## Rh$_{3}$In$_{2}$S$_{2}$ (space group R-3m)
DFT (r2SCAN) results
volume: 17.8 Å^3/atom